{"formula": "MgAl2TiO6", "sg": "#146", "case": "missing Ti atom", "xc": "r2SCAN with HSE06 band edges", "(3−/4−) charge transition level above the VBM [eV]": 3.39, "(3−/4−) charge transition level below the CBM [eV]": 1.85}
{"formula": "Mg6AgSn", "sg": "#123", "xc": "SevenNet-l3i5 (machine-learned potential)", "Voigt–Reuss–Hill shear modulus [GPa]": 10.50, "VRH-averaged elastic modulus E [GPa]": 29.18, "C11 [GPa]": 58.14, "C12 [GPa]": 38.28, "C13 [GPa]": 37.45, "C33 [GPa]": 55.23}
{"formula": "YxCa1−xPtGe2 (x = 0.25)", "sg": "#71", "case": "chemically disordered alloy", "xc": "r2SCAN", "formation enthalpy [eV atom⁻¹]": -0.8}
{"formula": "Sr8CuW3O18", "sg": "#2", "xc": "r2SCAN+U", "V/N [Å³ per atom]": 14}
{"formula": "AgSeO3", "sg": "P21/m", "xc": "HSE06", "largest sphere-integrated Ag moment magnitude [Bohr magnetons]": 0.23}
{"formula": "YPt2Zn4(310) slab", "sg": "#136", "xc": "r2SCAN", "work function [eV]": 3.9}
{"formula": "Be4B/ZnTe(110) interface", "xc": "r2SCAN", "interfacial energy [J/m2]": 1.18}
{"formula": "TlCu2PdCl8", "sg": "#2", "xc": "r2SCAN+rVV10 shifted to the HSE06 gap", "n(589 nm) at 28° from the b axis": 1.90, "RI at 589 nm (37° from the c axis)": 2.54, "589 nm refractive index along an indicatrix axis inclined at 41° to a": 2.90}
{"formula": "Sr2Ir2Ga3", "sg": "#12", "xc": "r2SCAN", "bulk resistivity times mean free path along the axis where the product is largest [×10⁻¹⁶ Ω m²]": 37.0}
{"formula": "Bi2SSeI2", "case": "I-site Cl (site 2 of 2) in a sheet, 1 in 12", "xc": "r2SCAN", "remark": "doubtful", "electron affinity χ [eV]": 4.5}
{"formula": "Ga3Al5O12", "sg": "#146", "case": "temperature: 300", "xc": "r2SCAN", "lattice thermal conductivity along the c axis at 300 K (BTE, r2SCAN) [W/(m·K)]": 15.62}
{"formula": "Ca3Au3Si", "sg": "#12", "xc": "r2SCAN", "orbital-resolved DOS at EF for Ca 3d (eV⁻¹ per Ca atom)": 0.37, "orbital-resolved DOS at EF for Au 5d (eV⁻¹ per Au atom)": 0.071, "orbital-resolved DOS at EF for Si 3p (eV⁻¹ per Si atom)": 0.68}
{"formula": "BaSrFeWO6", "sg": "#5", "xc": "r2SCAN+U", "modulus of rigidity (G) [GPa]": 54, "Young's modulus (Y) [GPa]": 144}
{"formula": "SrCa(O2)2", "sg": "#12", "xc": "r2SCAN", "net spin moment [μB/atom]": 0.0}
{"formula": "K2NaMnO4(101) slab", "sg": "#70", "case": "terminated by K over Na, from the bulk band edges", "xc": "r2SCAN+U", "surface electron affinity χ [eV]": 0.5}
{"formula": "Sr2IrInC", "sg": "P4/mmm", "xc": "r2SCAN", "absolute value of eQV_zz/h at the indium nucleus [MHz]": 185, "highest-frequency In NQR line [MHz]": 30.8, "C-site Vzz [×10²¹ V/m²]": -5.86, "electric field gradient asymmetry η at the carbon nucleus": 0.00}
{"formula": "V4Mn2Ga3C3", "sg": "#15", "xc": "r2SCAN", "μ_0M_s [T]": 0.44, "DOS spin polarization at EF [%]": -31}
{"formula": "Ba7AsS5", "sg": "#63", "xc": "r2SCAN+rVV10", "As-site Vzz [×10²¹ V/m²]": -8.67, "electric field gradient asymmetry η at the arsenic nucleus": 0.62, "absolute value of eQV_zz/h at the arsenic nucleus [MHz]": 65.2, "highest-frequency As NQR line [MHz]": 34.6}
{"formula": "Ca2Pd3Ge4Si", "sg": "#115", "xc": "r2SCAN", "Si 3p electron count per atom (filled states)": 2.8, "Si 3p-band center vs. EF (occupied states) [eV]": -4.38}
{"formula": "zinc-blende ZnSe", "sg": "#216", "case": "on the r2SCAN structure", "xc": "G0W0@r2SCAN", "theoretical Eg [eV]": 2.8, "lab value": "band gap 2.6 eV (0 K)"}
{"formula": "orthorhombic GeS2", "xc": "PBE", "remark": "it relaxed far from the starting structure", "formation enthalpy [eV atom⁻¹]": -0.3, "lab value": "GeS2 (phase not stated): formation enthalpy -125.4 kJ/mol, or -0.4332 eV/atom (298 K)"}
{"formula": "K6O2S", "sg": "#12", "xc": "r2SCAN+SOC", "SOC-induced valence-band spin splitting [meV]": 0.00, "linear-in-k valence-band spin-splitting parameter [eV Å]": 0.00, "SOC-induced conduction-band spin splitting [meV]": 0.00, "spin-splitting coefficient α for conduction electrons [eV Å]": 0.00}
{"formula": "TiCo5", "sg": "#65", "xc": "PBEsol+DMFT at 600 K with a fixed double counting", "percentage of magnetic-ion-derived states at the poorer edge of the DMFT gap Eg, reported as 0 if Eg is zero or set by a wide band [%]": 0.00}
{"formula": "defect chalcopyrite MnGa2Se4(100) slab", "case": "terminated by half a plane of Se over MnGa2", "xc": "r2SCAN", "local moment on the manganese atoms nearest the surface [Bohr magnetons]": 4.22}
{"formula": "CaCo3Pd4O12", "sg": "#204", "xc": "r2SCAN+U", "orbital-resolved DOS at EF for Ca 3d (eV⁻¹ per Ca atom)": 0.022, "orbital-resolved DOS at EF for Co 3d (eV⁻¹ per Co atom)": 0.35, "orbital-resolved DOS at EF for Pd 4d (eV⁻¹ per Pd atom)": 0.64, "orbital-resolved DOS at EF for O 2p (eV⁻¹ per O atom)": 0.25}
{"formula": "MgPtGe", "sg": "#216", "xc": "r2SCAN", "interband ε2 at 0.5 eV": 15, "interband ε2 at 0.75 eV": 17, "interband ε2 at 1 eV": 41, "interband ε2 at 1.25 eV": 21, "interband ε2 at 1.5 eV": 10, "interband ε2 at 2 eV": 4.2}
{"formula": "wurtzite InSb", "sg": "#186", "xc": "r2SCAN+rVV10", "remark": "without spin-orbit coupling", "theoretical Eg [eV]": 0.1, "lab value": "InSb (zincblende, F-43m): band gap 0.18 eV (298 K)"}
{"formula": "BaAg2TiSe3S", "sg": "#1", "xc": "r2SCAN+rVV10 and r2SCAN", "remark": "signs depend on the cell's orientation", "piezoelectric matrix element d31 (strain-charge form) [pC/N]": 5.4, "piezoelectric matrix element d32 (strain-charge form) [pC/N]": 3.8, "piezoelectric matrix element d33 (strain-charge form) [pC/N]": -6.2, "piezoelectric matrix element d34 (strain-charge form) [pC/N]": -5.8, "piezoelectric matrix element d35 (strain-charge form) [pC/N]": 3.5, "piezoelectric matrix element d36 (strain-charge form) [pC/N]": 18.6}
{"formula": "rhombohedral KTbS2(10-14) grown on tetragonal CuAlTe2(110)", "xc": "r2SCAN+rVV10 with HSE06 band edges", "remark": "4f levels left out", "Ev(KTbS2) - Ev(CuAlTe2) [eV]": -1.02, "Ec(KTbS2) - Ec(CuAlTe2) [eV]": 0.01}
{"formula": "Li7AgO4", "sg": "#215", "xc": "MACE-MPA-0 (machine-learned potential)", "largest normal-mode wavenumber at the simulation cell's Brillouin-zone center [cm-1]": 580.3}
{"formula": "MgPbS2(100) slab", "sg": "#12", "case": "5.6 Å film", "xc": "HSE06+BSE", "binding energy of the lowest Q = 0 exciton [eV]": 0.767, "photon energy of the first optically allowed exciton resonance [eV]": 2.192}
{"formula": "CsMgAlP2", "sg": "#12", "xc": "PET-MAD-S 1.6 (machine-learned potential)", "remark": "doubtful: the cell is unstable against strain in DFT", "Voigt–Reuss–Hill shear modulus [GPa]": 14.94, "VRH-averaged elastic modulus E [GPa]": 38.90, "VRH Poisson's ratio": 0.302, "aggregate compressional wave velocity VP [km s⁻¹]": 4.207, "S-wave velocity of the polycrystalline material [km s⁻¹]": 2.242, "Debye temperature from elastic wave velocities [K]": 247.1}